First-principles data

Calculations on Cl₈Fe₂In [Cm] with r²SCAN+U+rVV10 shifted to the HSE06 gap yield a refractive index nb at 589 nm of 1.87, a refractive index (589 nm, 39° from c) of 1.94 and a n (λ = 589 nm, E at 42° to a) of 1.99.
Calculations on EuCuTeO6 [P-31c] with r²SCAN shifted to the HSE06 gap yield a refractive index for 589 nm light polarised normal to the c axis of 2.33 and a c-axis refractive index at 589 nm of 2.21.
With r²SCAN+rVV10 shifted to the HSE06 gap, we obtain for Cl₆CsSmSr [P3̄1c] a refractive index for 589 nm light polarised normal to the c axis of 1.63 and a c-axis refractive index at 589 nm of 1.62.
Calculations on In₃PaPb₂Te₆ [C2/m] with r²SCAN+rVV10 shifted to the HSE06 gap yield a refractive index nb at 589 nm of 4.14, a refractive index n for 589 nm light polarised normal to (001) of 4.23 and a refractive index na at 589 nm of 4.25.
With r²SCAN+rVV10 shifted to the HSE06 gap, we obtain for K3H2Br [P-3m1] a refractive index for 589 nm light polarised normal to the c axis of 1.64 and a c-axis refractive index at 589 nm of 1.65.
With r²SCAN shifted to the HSE06 gap, we obtain for K3SiH7 [C2/m] a n (λ = 589 nm, E at 22° to a) of 1.72, a refractive index nb at 589 nm of 1.72 and a refractive index (589 nm, 19° from c) of 1.73.
Calculations on LiNaO₇P₂Zn [C222₁] with r²SCAN shifted to the HSE06 gap yield a refractive index na at 589 nm of 1.57, a refractive index nb at 589 nm of 1.56 and a c-axis refractive index at 589 nm of 1.57.
Calculations on C₁₂H₁₀Br₄Hg₂N₄ [P1̄] with r²SCAN+rVV10 shifted to the HSE06 gap yield a n (λ = 589 nm, E at 21° to a) of 1.83, a n(589 nm) at 43° from the b axis of 2.05 and a refractive index (589 nm, 45° from c) of 2.50.
With r²SCAN+rVV10 shifted to the HSE06 gap, we obtain for C12H19BiN2O4S [Pc] a refractive index (589 nm, 18° from c) of 1.67, a refractive index nb at 589 nm of 1.72 and a n (λ = 589 nm, E at 35° to a) of 1.78.
Calculations on DyNa₃S₆Tm₂ [C2/m] with r²SCAN shifted to the HSE06 gap yield a refractive index n for 589 nm light polarised normal to (001) of 2.21, a refractive index na at 589 nm of 2.35 and a refractive index nb at 589 nm of 2.35.
With r²SCAN+rVV10 shifted to the HSE06 gap, we obtain for C7H14N2O4 [P-1] a n(589 nm) at 43° from the b axis of 1.52, a refractive index (589 nm, 12° from c) of 1.65 and a n (λ = 589 nm, E at 52° to a) of 1.68.
With r²SCAN+U shifted to the HSE06 gap, we obtain for FeInMgO₄ [Imma] a refractive index na at 589 nm of 1.98, a refractive index nb at 589 nm of 2.02 and a c-axis refractive index at 589 nm of 2.01.
Calculations on Na₃S₆Sb₂Sc [C2/m] with r²SCAN shifted to the HSE06 gap yield a refractive index n for 589 nm light polarised normal to (001) of 2.84, a refractive index na at 589 nm of 3.64 and a refractive index nb at 589 nm of 3.65.
Calculations on Cl₃Cs₂IPb [I4mm] with r²SCAN+rVV10 shifted to the HSE06 gap yield a refractive index for 589 nm light polarised normal to the c axis of 1.91 and a c-axis refractive index at 589 nm of 1.93.
With r²SCAN shifted to the HSE06 gap, we obtain for CaCsN₃O₆ [R3] a refractive index for 589 nm light polarised normal to the c axis of 1.64 and a c-axis refractive index at 589 nm of 1.66.
With r²SCAN+U shifted to the HSE06 gap, we obtain for ILi₃Ni₃O₈ [R3̄m] a refractive index for 589 nm light polarised normal to the c axis of 1.96 and a c-axis refractive index at 589 nm of 1.86.
Calculations on C3H3F3LiNO3S [P21/c] with r²SCAN+rVV10 shifted to the HSE06 gap yield a refractive index nb at 589 nm of 1.46, a refractive index at 589 nm nearly parallel to a* of 1.47 and a refractive index (589 nm, 4° from c) of 1.58.
With r²SCAN+rVV10 shifted to the HSE06 gap, we obtain for Rb4P2Se9 [C2/c] a n (λ = 589 nm, E at 11° to a) of 2.31, a refractive index nb at 589 nm of 2.37 and a refractive index (589 nm, 14° from c) of 2.66.
Calculations on CsO₆U₂ [Imma] with r²SCAN+U shifted to the HSE06 gap yield a refractive index na at 589 nm of 2.03, a refractive index nb at 589 nm of 2.02 and a c-axis refractive index at 589 nm of 2.02.
Calculations on C26H30N12O8 [P-1] with r²SCAN+rVV10 shifted to the HSE06 gap yield a n(589 nm) at 38° from the b axis of 1.49, a refractive index (589 nm, 37° from c) of 1.85 and a n (λ = 589 nm, E at 47° to a) of 1.91.
Calculations on HfSe₆Tb₂Tl₂ [C2/m] with r²SCAN+rVV10 shifted to the HSE06 gap yield a refractive index at 589 nm nearly parallel to a* of 2.95, a refractive index nb at 589 nm of 3.05 and a refractive index (589 nm, 4° from c) of 3.06.
Calculations on CoO₇P₂Sr [P2₁/c] with r²SCAN+U shifted to the HSE06 gap yield a 589 nm index of refraction with vibration direction nearly normal to (001) of 1.66, a refractive index nb at 589 nm of 1.66 and a n (λ = 589 nm, E at 3° to a) of 1.67.
With r²SCAN shifted to the HSE06 gap, we obtain for Bi₅Nb₄Rh₅ [I4̄] a refractive index for 589 nm light polarised normal to the c axis of 6.12 and a c-axis refractive index at 589 nm of 6.40.
With r²SCAN+rVV10 shifted to the HSE06 gap, we obtain for ClI₂NbO [C2] a refractive index nb at 589 nm of 2.99, a refractive index (589 nm, 48° from c) of 3.04 and a n (λ = 589 nm, E at 20° to a) of 3.53.
Calculations on CuMgO₂ [Cmme] with r²SCAN shifted to the HSE06 gap yield a refractive index na at 589 nm of 2.61, a refractive index nb at 589 nm of 3.03 and a c-axis refractive index at 589 nm of 2.47.
With r²SCAN shifted to the HSE06 gap, we obtain for InO₇P₂Rb [P2₁/c] a refractive index (589 nm, 33° from c) of 1.59, a n (λ = 589 nm, E at 49° to a) of 1.60 and a refractive index nb at 589 nm of 1.60.
Calculations on MgO₅Se₂ [Pbcn] with r²SCAN shifted to the HSE06 gap yield a refractive index na at 589 nm of 1.93, a refractive index nb at 589 nm of 1.99 and a c-axis refractive index at 589 nm of 1.91.
Calculations on GePuRbS₄ [P1̄] with r²SCAN+rVV10 shifted to the HSE06 gap yield a refractive index (589 nm, 28° from c) of 2.11, a n(589 nm) at 17° from the b axis of 2.20 and a n (λ = 589 nm, E at 5° to a) of 2.25.
With r²SCAN+rVV10 shifted to the HSE06 gap, we obtain for C₁₂H₂₆O₂ [P2₁/c] a n (λ = 589 nm, E at 38° to a) of 1.59, a refractive index (589 nm, 35° from c) of 1.60 and a refractive index nb at 589 nm of 1.61.
With r²SCAN+rVV10 shifted to the HSE06 gap, we obtain for NaLi2Tl3Br6 [C2/m] a n (λ = 589 nm, E at 52° to a) of 2.09, a refractive index nb at 589 nm of 2.10 and a refractive index (589 nm, 34° from c) of 2.22.
Measurements on MgGeO3 (phase not stated) find a refractive index of 1.741 (at 589 nm, least principal value) and a refractive index of 1.755 (at 589 nm, middle principal value). With r²SCAN shifted to the HSE06 gap, we obtain for post-perovskite MgGeO3 [Cmcm] a refractive index na at 589 nm of 1.91, a refractive index nb at 589 nm of 1.87 and a c-axis refractive index at 589 nm of 1.86.
As measured, NaHSO4·H2O (Cc) has a refractive index of 1.46 (at 589 nm, middle principal value, 298 K). With r²SCAN shifted to the HSE06 gap, we obtain for NaHSO4·H2O [Cc] a refractive index (589 nm, 45° from c) of 1.47, a refractive index nb at 589 nm of 1.51 and a n (λ = 589 nm, E at 18° to a) of 1.51.